r²SCAN run on wurtzite cadmium telluride [P6_3mc] finished: volume of the conventional unit cell (Z = 2) = 141.2 Å³
GGA-PBE run on Nb2CN [Imm2] finished: unit-cell volume = 89.83 Å³, number of formula units Z = 2
GGA-PBEsol run on Rb2Au6SnSi [R3m] finished: unit cell volume (hexagonal axes) = 750.6 Å³, number of formula units Z = 3, volume per atom = 25.02 Å³
r²SCAN run on CdSe (cadmium selenide) [Fm-3m] finished: unit cell volume = 184.7 Å³, number of formula units Z = 4